According to optB86b-vdW, cubic BaSrMgIn intermetallic (No. 216) has a density of states within about 0.2 eV of the Fermi level of 0.889 states/eV per atom and a mean Fermi velocity of 3.655 10⁵ m/s. According to r2SCAN+U, monoclinic manganese titanium fluoride Mn2TiF8 (No. 12) has a nearest neighbours (Ti–F) of 1.85 Å and a nearest neighbours (Mn–F) of 2.09 Å.